Computed values

According to DFT-LDA, tetragonal LaVO4 [I41/amd] has a conventional cell volume of 351.6 Å³ and a number of atoms in the cell of 24.

According to HSE06 hybrid DFT, CdCo2F6 [No. 162] has a volume of the conventional unit cell (Z = 1) of 116.8 Å³ and a volume per atom of 12.98 Å³.

According to r2SCAN meta-GGA, BiNbO6Sr2 [No. 12] has a unit cell volume of 296.4 Å³ and a number of formula units Z of 2.

According to GGA-PBEsol, Ga5YZn [No. 123] has a conventional cell volume of 129.2 Å³, a number of atoms in the cell of 7 and a volume per atom of 18.45 Å³.

At the SevenNet-0 (machine-learned potential) level, Cu3MoTi4 [No. 99] shows a cell volume V of 120.2 Å³ and a number of formula units Z of 1.

According to GGA-PBE, YSc2N3 [C2/m] has a cell volume V (Z = 4) of 301.6 Å³.

According to r2SCAN meta-GGA, Fe4Ga8Ti [No. 139] has a cell volume (Z = 2) of 367.6 Å³ and a volume per atom of 14.14 Å³.

According to GGA-PBE, AgRu [No. 187] has a unit cell volume (2 atoms) of 31.31 Å³.